First-principles data

With r2SCAN+rVV10, we obtain for Y2IrGe2 (C2/m) a unit cell volume of 410.0 Å³, a number of atoms in the cell of 20 and a volume per atom of 20.50 Å³.
Calculations on Cs4MgCdSn2 (Cm) with r²SCAN yield a unit cell volume (48 atoms) of 2268 Å³.
With PET-OMat-S (machine-learned potential), we obtain for Ag7Pb (Fm-3m) a unit cell volume of 614.4 Å³, a number of formula units Z of 4 and a volume per atom of 19.20 Å³.
Calculations on TlSbS2 (Cm) with r²SCAN yield a unit cell volume (8 atoms) of 210.7 Å³.
With r2SCAN+D3(BJ), we obtain for HfZrSnS6 (P312) a unit cell volume of 206.6 Å³ and a number of atoms in the cell of 9.
Calculations on beta-Sn (I4_1/amd) with LDA+SOC yield a unit cell volume (4 atoms) of 105.6 Å³.
Calculations on Al2InGa2As5 (Cm) with PET-OMAD-S+D3(BJ) (machine-learned potential) yield a unit cell volume of 461.7 Å³, a number of formula units Z of 2 and a volume per atom of 23.08 Å³.
With PET-OMat-S (machine-learned potential), we obtain for SrMg2Al2 (Cm) a unit cell volume (20 atoms) of 520.4 Å³.
Calculations on V2Ni (Fm-3m) with MEAM (force field) yield a unit cell volume (Z = 4) of 189.3 Å³.
Calculations on PtB (R-3m) with r2SCAN+D4 yield a unit cell volume (hexagonal axes, Z = 6) of 138.2 Å³ and a volume per atom of 11.52 Å³.
Calculations on Ba2ScSnO6 (Fm-3m) with PET-OMAD-S (machine-learned potential) yield a unit cell volume (40 atoms) of 567.8 Å³.
Calculations on MoSiC2 (Pmn2_1) with r²SCAN yield a unit cell volume (Z = 2) of 92.62 Å³ and a volume per atom of 11.58 Å³.
Calculations on Ba2Au4InBi3 (P-4m2) with r2SCAN+rVV10 yield a unit cell volume (Z = 1) of 278.4 Å³.
Calculations on GaNHF (P-3m1) with HSE06+D3 yield a unit cell volume of 92.64 Å³, a number of atoms in the cell of 8 and a volume per atom of 11.58 Å³.
Calculations on InCu3O2 (R-3m) with SevenNet-0 (machine-learned potential) (remark: doubtful: it relaxed to a cell whose proportions differ from the given one's by over 8%) yield a unit cell volume (hexagonal axes, Z = 3) of 265.5 Å³.
With r²SCAN, we obtain for Sr2Rh12P7 (P-3) a unit cell volume of 309.5 Å³ and a number of formula units Z of 1.
With PBE, we obtain for ZrNbGaC (P-3m1) a unit cell volume (Z = 2) of 126.6 Å³ and a volume per atom of 15.82 Å³.
Calculations on Fe2Ti4N3 (P4/mmm) with PBEsol yield a unit cell volume (9 atoms) of 91.44 Å³ and a volume per atom of 10.16 Å³.
With r²SCAN, we obtain for Cd3Zn3Se5Te (P3m1) a unit cell volume of 321.0 Å³ and a number of atoms in the cell of 12.
With SevenNet-0 (machine-learned potential), we obtain for LaAgO (P4/nmm) a unit cell volume (Z = 2) of 132.6 Å³ and a volume per atom of 22.10 Å³.
With r²SCAN, we obtain for Sc2FeZnB (C2/m) a unit cell volume of 163.9 Å³ and a number of atoms in the cell of 10.
With vdW-DF, we obtain for CdO (P4_2/mnm) a unit cell volume (8 atoms) of 147.7 Å³.
Calculations on Sn2GeSi (P2_1/m) with PBEsol yield a unit cell volume (8 atoms) of 220.9 Å³.
With GFN1-xTB (tight binding), we obtain for TaTi4C5 (R-3m) a unit cell volume (hexagonal axes) of 280.5 Å³ and a number of formula units Z of 3.
With HSE06, we obtain for Be2HgZnTe4 (P3m1) a unit cell volume of 216.2 Å³ and a number of formula units Z of 1.
With r²SCAN, we obtain for AgPd5Se8 (F-43m) a unit cell volume (56 atoms) of 1207 Å³ and a volume per atom of 21.55 Å³.
Calculations on YMg2Si2 (P-3m1) with r²SCAN yield a unit cell volume of 113.3 Å³ and a number of atoms in the cell of 5.
With SevenNet-0 (machine-learned potential), we obtain for Rh2O3(II)-type In2O3 a unit cell volume (Z = 4) of 257.2 Å³.
Calculations on Sc3GaO (Pmmm) with vdW-DF3-opt2 yield a unit cell volume of 82.73 Å³ and a number of atoms in the cell of 5.
With B3LYP, we obtain for Lu5Sn3 (P6_3/mcm) a unit cell volume of 435.8 Å³, a number of atoms in the cell of 16 and a volume per atom of 27.24 Å³.
Calculations on Ga3Al2O6(AsO4) (C2/m) with r2SCAN+rVV10 yield a unit cell volume (Z = 4) of 686.7 Å³ and a volume per atom of 10.73 Å³.
Calculations on CaSnO3 (Pnma) with PBE yield a unit cell volume of 256.7 Å³ and a number of atoms in the cell of 20.